With MACE-MPA-0 (machine-learned potential), we obtain for AuZn4 (I4/mmm) (remark: without LO-TO splitting) a top optical phonon of 171 cm-1.